Calculated properties

Q: What does Stillinger-Weber (force field) give for CdHg3Se4 [P-43m]?
A: The unit cell volume is 224.3 Å³, the number of atoms in the cell is 8 and the volume per atom is 28.03 Å³.

Q: What does r2SCAN meta-GGA give for Fe1 Rh1 Zr4 [I422]?
A: The unit cell volume is 233.0 Å³ and the number of formula units Z is 2.

Task: estimate the PBEsol+U result for Cd2 Hg1 S4 Zn1 [P-42m].
Answer: unit cell volume (8 atoms) 185.3 Å³

Task: estimate the r2SCAN meta-GGA result for Au3 K1 S2 [C2/m].
Answer: unit cell volume (Z = 4) 632.4 Å³